Q: What does r2SCAN give for Cs3RbRu2O8 (space group P-3m1)?
A: The energy above the convex hull is 3 meV/atom, the cohesive energy is 4.21 eV per atom and the mass density is 4.36 g cm⁻³.

Task: estimate the r2SCAN+rVV10 result for a (100) slab of zircon (ZrSiO4).
Answer: surface formation energy 1.29 J/m2

Q: What does r2SCAN+rVV10 give for Sm3TiSb5 (space group P6_3/mcm)?
A: The Fermi-level density of states is 0.35 per eV per atom.

Q: What does r2SCAN give for SrZnO2 (space group R-3m) (absolute temperature 600 K)?
A: The third-order anharmonic force in classically sampled thermal configurations as a percent of the harmonic force is 28, the four-phonon scattering as a percentage of all scattering of heat-carrying phonons is 23 and the coherence contribution to lattice thermal conductivity in percent is 4.

Q: What does HSE06 give for InGaUCl6 (space group P-31c)?
A: The computed bandgap is 2.45 eV.

Q: What does r2SCAN with HSE06 band edges give for B on Dy's site in Dy2O3 (space group Ia-3) (site 8a at 0 0 0, in the growth that favours it most)?
A: The formation energy for EF in the middle of the band gap is 3.13 eV.

Q: What does r2SCAN+rVV10 and r2SCAN give for Pb(OH)Cl (space group C2/m)?
A: The centre of the most intense infrared absorption band is 613 1/cm, the intensity of the strongest IR band is 334 km/mol, the summed IR intensity ΣI_IR is 1679 km/mol and the highest polar longitudinal optical phonon frequency is 3726 1/cm.

Task: estimate the HSE06 result for the point defect Ga(Zn) in a-In–Ga–Zn–O (14.3 at.% In, 14.3 at.% Ga, 14.3 at.% Zn and 57.1 at.% O) (mean value for the sites sampled) (remark: this method failed its lab check; a learned potential made the glass; only 1 of 6 sites gave a value).
Answer: (-/+) charge transition level above the VBM 3.07 eV and (-/+) charge transition level below the CBM -0.37 eV